Simulation summary

Boltzmann transport at a constant relaxation time (r²SCAN's bands fitted to HSE06's, with spin-orbit coupling) predicts that Ba3BN3 (Cmcm) (temperature: 900, bands: hse06, doping: 19) has a Seebeck coefficient with 10¹⁹ electrons per cm³ at 900 K from the bands alone of -487 μV/K, a conductivity mass with 10¹⁹ electrons per cm³ at 900 K of 0.82 mₑ, a complexity factor with 10¹⁹ electrons per cm³ at 900 K of 2.4, a peak power factor with electrons at 900 K for 10 fs of 55.7 μW/(cm K²), a peak power factor with electrons at 900 K for 10 fs along the best axis of 59.1 μW/(cm K²) and a ratio of the best axis's peak power factor with electrons at 900 K to the worst axis's at that doping of 1.1.